Calculated properties

1. LiMn3CrO8 (R3m, no. 160): r²SCAN+U net moment 12.00 μB/formula unit
2. SnGe2O6 (Pbcn, no. 60): r²SCAN+rVV10 total spin moment per formula unit 0.00 μB
3. TiBe2B4 (Immm, no. 71): r2SCAN net magnetic moment 0.00 μB per formula unit
4. Sr2SeI2 (P-3m1, no. 164): r²SCAN+rVV10 total magnetic moment 0.00 μB per formula unit
5. Au2RuO5 (C2/m, no. 12): r2SCAN magnetic moment 0.00 μB per formula unit
6. MnZnAsCl (Cm, no. 8): PBE+D3(BJ) total spin moment 0.00 μB per formula unit
7. K2TeBr4 (I4/mmm, no. 139): r²SCAN+rVV10 total spin moment 0.00 μB per formula unit
8. Si4C3 (I2_13, no. 199): r²SCANh total magnetic moment 0.00 μB/formula unit
9. La3Cu2Sn2 (Immm, no. 71): BEEF-vdW net moment per formula unit 0.00 μB
10. Ti4O3N (Pm-3m, no. 221): r2SCAN total magnetic moment 0.25 μB per formula unit
11. MoCo3 (Pm-3m): PBEsol (remark: another spin order may be lower) total magnetic moment 0.51 μB per formula unit
12. MnFe2Ni9 (P4/mmm, no. 123): LDA M_tot per f.u. 13.97 μ_B
13. η-trimanganese dinitride: r2SCAN total magnetic moment per formula unit 0.00 μB
14. Sr2Nb5O9 (P4/mmm): r2SCAN total spin moment 0.00 μB per formula unit
15. Zn2NiO4 (Imma, no. 74): r2SCAN net moment 0.09 μB/formula unit
16. Fr2Te (Pnma, no. 62): r²SCAN+rVV10 magnetic moment 0.00 μB per formula unit